LDA predicts that TiTaN2 [P-3m1] (fixed HfTaN2 cell) has a density of states within about 0.2 eV of the Fermi level of 0.575 states/eV per atom and a mean Fermi velocity of 3.406 10⁵ m/s.